Calculated properties

We ran HSE06 on PbGe₃Te₄ (Pm, no. 6) and found that its energy relative to the ordered R3m structure is -14.80 meV per atom.
When TaRb₃SeTe₃ (Cmc2₁, no. 36) (ordered Cm structure with 40% unlike-atom pairs) is calculated with M06-SX (remark: doubtful: it includes the strain energy of another functional's geometry), the energy relative to the ordered R3m structure is 5.922 meV per atom.